First-principles data

Calculations on TaTlF₆ (Fm3̄m) with DFT-PBEsol yield a unit cell volume (Z = 4) of 832.2 Å³. Calculations on Rb₂BrI (P4/mmm) with PBE+D4 yield a unit cell volume of 158.7 Å³ and a number of formula units Z of 1.